First-principles data

LaMgCu2Zn in I-4m2, no. 119 / r2SCAN / E_above_hull 50 meV atom⁻¹ / cohesive energy Ec 3.17 eV/atom / Fermi-level density of states 0.64 per eV per atom / Sommerfeld constant without mass enhancement 7.50 mJ/(mol K²) / crystallographic density Dx 6.11 g cm⁻³